First-principles data

Compound & Space group & Case & Functional & Remark & Result & experimental value \\
\hline
TaSe$_{3}$ (tantalum triselenide) & P2$_{1}$/m, No. 11 & p-type conduction & r²SCAN+SOC & The undoped crystal's own electrons and holes change the coefficient by 10 μV/K or more up to 10²⁰ per cm³ at 300 K, up to 10²¹ at 600 K and up to 10²¹ at 900 K, and the second set's often at heavier doping and lower temperature too. Those values hang on the overlap, and on giving electrons and holes the same relaxation time. r2SCAN can close a real gap. HSE06 gives these bands no gap & Seebeck coefficient S at T = 600 K and doping concentration 1e+18 cm⁻³ 24 uV/K; Seebeck coefficient S at T = 600 K and doping concentration 1e+19 cm⁻³ 25 uV/K; Seebeck coefficient S at T = 600 K and doping concentration 1e+20 cm⁻³ 34 uV/K; Seebeck coefficient S at T = 600 K and doping concentration 1e+21 cm⁻³ 47 uV/K & - \\
hexagonal mercury monoxide & - & Pb$_{\mathrm{Hg}}$ defect, on 1 of 12 sublattice sites & HSE & doubtful: it includes the strain energy of another functional's geometry & substitution energy E$_{sub}$ -1.09 eV & - \\
C$_{5}$H$_{6}$N$_{2}$OSe & P2$_{1}$/c, No. 14 & - & r²SCAN+rVV10 & - & average partial charge on carbon by Bader partitioning 0.55 e; average partial charge on hydrogen by Bader partitioning 0.22 e; average partial charge on oxygen by Bader partitioning -1.25 e; average partial charge on nitrogen by Bader partitioning -1.34 e; average partial charge on selenium by Bader partitioning -0.13 e & - \\
Au$_{2}$MgScSi$_{2}$ & P-6m2, No. 187 & (11-20) surface, 6.3 Å thick layer & HSEsol+SOC & doubtful: it includes the strain energy of another functional's geometry & specific surface energy 1.54 J/m² & - \\
LiSrPdAs2 & I-4m2 & - & r²SCAN & - & (V$_{xx}$ − V$_{yy}$)/V$_{zz}$ at the As site 0.80; magnitude of the As quadrupole coupling constant 149 MHz; highest pure quadrupole resonance frequency of arsenic 82.1 MHz & - \\
Ta$_{5}$W$_{3}$ & P4/mmm, No. 123 & - & r²SCAN & - & Ta 5d PDOS at E$_{F}$ (states/eV/Ta atom) 0.67; W 5d PDOS at E$_{F}$ (states/eV/W atom) 0.82 & - \\
Mg5CdS6 & C2/m & (10-1) surface & r²SCAN & - & E$_{vac}$ − E$_{VBM}$ 5.50 eV & - \\
AlN$_{4}$ScY$_{2}$ & R3m, No. 160 & - & optB88-vdW & - & calculated min. direct gap 1.232 eV & - \\
C$_{10}$H$_{8}$N$_{2}$O$_{3}$S & P-1, No. 2 & - & r²SCAN+rVV10 & - & n(N 2p) per atom summed over filled states 3.6; occupied N 2p band center relative to the valence band maximum -5.04 eV; n(S 3p) per atom summed over filled states 1.5; occupied S 3p band center relative to the valence band maximum -6.25 eV & - \\
Cl$_{2}$FeO$_{2}$Sc & Pmm2, No. 25 & - & r²SCAN+U+rVV10 & - & formation energy per atom -2.34 eV per atom & - \\
Al$_{3}$Cu$_{3}$Ru$_{4}$ & Cm, No. 8 & (001) biaxial strain, ε = +0.8% & r²SCAN & - & cell volume per atom 13.2 Å³/atom & - \\
B$_{2}$La$_{2}$Rh$_{5}$Sn & P4/mbm, No. 127 & - & r²SCAN & - & free-carrier plasma frequency 4.05 eV; r.m.s. Fermi speed 5.68 ×10⁵ m/s; ρ·λ 18.2 ×10⁻¹⁶ Ω m²; smallest principal plasma frequency 2.87 eV; highest plasma frequency ω$_{p}$ in any direction 5.72 eV; best-axis ρλ 9.33 ×10⁻¹⁶ Ω m² & - \\
NbOI$_{3}$ (niobium(V) oxytriiodide) & C2, No. 5 & - & r²SCAN+rVV10 and r²SCAN & signs depend on the cell's orientation & piezoelectric matrix element e$_{14}$ (stress-charge form) 0.00 C m⁻²; piezoelectric matrix element e$_{16}$ (stress-charge form) -0.03 C m⁻²; piezoelectric matrix element e$_{21}$ (stress-charge form) -0.01 C m⁻²; piezoelectric matrix element e$_{22}$ (stress-charge form) -2.61 C m⁻²; piezoelectric matrix element e$_{23}$ (stress-charge form) 0.02 C m⁻²; piezoelectric matrix element e$_{25}$ (stress-charge form) 0.00 C m⁻² & - \\
fluorite-type copper dialuminide & - & spin-orbit: if heavy & phonons alone in r²SCAN, at 300 K & - & intrinsic (phonon-limited) resistivity ρ at 300 K 4.02 μΩ cm; electron mean free path λ at 300 K (r2SCAN, with any SOC correction) 24.0 nm & CuAl2 (I4/mcm): resistivity 6 μΩ cm \\
BiO(IO$_{3}$) (bismuthyl iodate) & Pca2$_{1}$, No. 29 & Cl$_{\mathrm{O}}$ defect, Wyckoff site 4a, x = 0.15, y = 0.7, z = 0.23 & HSE & - & (+/-) level relative to the valence band maximum 2.57 eV; (+/-) level's depth below the conduction band minimum 0.97 eV & - \\
Th2SiH2S & P-6m2 & - & r²SCAN & - & formation energy per atom -1.11 eV per atom & - \\